Computed values

| formula | space group | theory | result |
|---|---|---|---|
| rhombohedral strontium palladium platinum oxide Sr2PdPtO6 | R-3 | r2SCAN meta-GGA | 50 K vibrational entropy 23 J/(mol K); 100 K vibrational entropy 77 J/(mol K); 200 K vibrational entropy 173 J/(mol K); 298 K vibrational entropy 249 J/(mol K); 600 K vibrational entropy 404 J/(mol K); 1000 K vibrational entropy 527 J/(mol K) |
| trigonal barium scandium tin oxide Ba3ScSn2O9 | P-3m1 | r2SCAN meta-GGA | distance to the convex hull 14 meV per atom; energy of cohesion 5.49 eV atom⁻¹; density of states at the Fermi level 0.41 per eV per atom; unenhanced Sommerfeld coefficient γ 14.5 mJ/(mol K²); D_calc 6.49 g/cm3; formation enthalpy with spin-orbit coupling -2.676 eV atom⁻¹ |
| TiVC | I-42d | r2SCAN meta-GGA | distance to the convex hull 69 meV per atom; energy of cohesion 6.28 eV atom⁻¹; density of states at the Fermi level 0.44 per eV per atom; unenhanced Sommerfeld coefficient γ 3.15 mJ/(mol K²); D_calc 5.11 g/cm3 |
| hexagonal magnesium tantalum nitride MgTa2N3 | P63/mcm | r2SCAN, quasi-harmonic to first order, at constant pressure, with the electrons' part, if any | heat capacity at constant pressure at 300 K (r2SCAN) 108.6 J/(mol K) |
| LaRuSi2 | P21/m | r2SCAN meta-GGA | 50 K vibrational entropy 8.4 J/(mol K); 100 K vibrational entropy 32.0 J/(mol K); 200 K vibrational entropy 78.0 J/(mol K); 298 K vibrational entropy 112.0 J/(mol K); 600 K vibrational entropy 178.0 J/(mol K); 1000 K vibrational entropy 228.0 J/(mol K) |
| orthorhombic V3ReS6Se2 | Imm2 | PBEsol+DMFT | Sommerfeld parameter γ 26.74 mJ/(mol K²) |
| tetragonal scandium iridium silicide ScIr2Si2 | I4/mmm | r2SCAN meta-GGA | distance to the convex hull 0.0 meV per atom; energy of cohesion 6.58 eV atom⁻¹; density of states at the Fermi level 0.38 per eV per atom; unenhanced Sommerfeld coefficient γ 4.45 mJ/(mol K²); D_calc 10.33 g/cm3; formation enthalpy with spin-orbit coupling -1.037 eV atom⁻¹ |
| Ag2MnGaSe4 | I-4 | r2SCAN+rVV10 | 50 K vibrational entropy 66.4 J/(mol K); 100 K vibrational entropy 144.8 J/(mol K); 200 K vibrational entropy 258.4 J/(mol K); 298 K vibrational entropy 332.8 J/(mol K); 600 K vibrational entropy 468.8 J/(mol K); 1000 K vibrational entropy 570.4 J/(mol K) |